MnFe3S4 (P-43m) by r2SCAN => CBM effective mass 4.00 mₑ
KHo2CuSe4 (Cmcm) by r2SCAN+rVV10 => CBM effective mass 0.60 mₑ